When Mg replacing Hf in orthorhombic HfO2 (hafnium oxide) (Pca21) is calculated with HSE06 (remark: the host may rearrange around Mg_Hf(+1)), the total magnetic moment in charge state +1 is 1 Bohr magnetons.
We ran HSE06 on a pair made of a Zn-site vacancy and Li replacing Zn in cubic zinc selenide (remark: Li_Zn–v_Zn can rearrange into a lower defect) and found that its total magnetic moment in charge state 0 is 1 Bohr magnetons, its total magnetic moment in charge state -1 is 0 Bohr magnetons, its total magnetic moment in charge state -2 is 1 Bohr magnetons and its total magnetic moment in charge state -3 is 0 Bohr magnetons.
We ran HSE06 on F on O's site next to P on Si's site in Si2N2O (Cmc21) (remark: some electrons of F_O–P_Si(-4) may be the host's own; F_O–P_Si(-4) may not be converged) and found that its total magnetic moment in charge state -4 is 0 Bohr magnetons.
We ran HSE06 on C on Si's site next to C on Si's site in 3C-SiC (F-43m) and found that its total magnetic moment in charge state +2 is 0 Bohr magnetons, its total magnetic moment in charge state +1 is 1 Bohr magnetons and its total magnetic moment in charge state 0 is 0 Bohr magnetons.
When a pair made of Te replacing As and O replacing As in zinc-blende aluminum arsenide is calculated with HSE06, the total magnetic moment in charge state +2 is 0 Bohr magnetons.
When a pair made of a Ga-site vacancy and As replacing N in wurtzite gallium nitride (P63mc) is calculated with HSE06 (remark: As_N–v_Ga can rearrange into a lower defect), the total magnetic moment in charge state -1 is 0 Bohr magnetons, the total magnetic moment in charge state -2 is 1 Bohr magnetons and the total magnetic moment in charge state -3 is 0 Bohr magnetons.
We ran HSE06 on a pair made of S replacing O and Li replacing Ga in β-gallium oxide (C2/m) (remark: Li_Ga–S_O(+6) may not be converged) and found that its total magnetic moment in charge state +6 is 0 Bohr magnetons.
We ran HSE06 on an As-site vacancy in zinc-blende gallium arsenide (remark: v_As can rearrange into a lower defect) and found that its total magnetic moment in charge state +3 is 0 Bohr magnetons, its total magnetic moment in charge state +1 is 0 Bohr magnetons and its total magnetic moment in charge state -1 is 0 Bohr magnetons.
We ran HSE06 on Ga on Zr's site next to Sc on Zr's site in monoclinic ZrO2 (P21/c) (remark: the host may rearrange around Ga_Zr–Sc_Zr(0)) and found that its total magnetic moment in charge state 0 is 0 Bohr magnetons.
When Mg on Ti's site in anatase TiO2 (I41/amd) is calculated with HSE06 (remark: the host may rearrange around Mg_Ti(+1)), the total magnetic moment in charge state +1 is 1 Bohr magnetons.
When a pair made of a Sn-site vacancy and Ta replacing Sn in rutile tin dioxide (P42/mnm) is calculated with HSE06 (remark: Ta_Sn–v_Sn(+2) can rearrange into a lower defect; the host may rearrange around Ta_Sn–v_Sn(+2); a lower state of Ta_Sn–v_Sn(+2) may be missing; Ta_Sn–v_Sn can rearrange into a lower defect), the total magnetic moment in charge state +2 is 1 Bohr magnetons.
When a pair made of a W-site vacancy and Cl replacing S in 2H-tungsten disulfide is calculated with HSE06, the total magnetic moment in charge state 0 is 1 Bohr magnetons and the total magnetic moment in charge state -2 is 1 Bohr magnetons.
When a pair made of a substitutional C atom and a substitutional C atom in diamond cubic silicon (Fd-3m) is calculated with HSE06 (remark: another spin is within 0.1 eV), the total magnetic moment in charge state 0 is 0 Bohr magnetons.
When a pair made of the H interstitial and Mg replacing Al in α-alumina (R-3c) is calculated with HSE06, the total magnetic moment in charge state +2 is 2 Bohr magnetons, the total magnetic moment in charge state 0 is 0 Bohr magnetons and the total magnetic moment in charge state -2 is 0 Bohr magnetons.
When O on S's site next to Ti on Mo's site in 2H-MoS2 (P63/mmc) is calculated with HSE06, the total magnetic moment in charge state 0 is 0 Bohr magnetons, the total magnetic moment in charge state -1 is 1 Bohr magnetons and the total magnetic moment in charge state -2 is 0 Bohr magnetons.
When a pair made of the Li interstitial and a substitutional Ga atom in alpha-germanium is calculated with HSE06, the total magnetic moment in charge state 0 is 0 Bohr magnetons.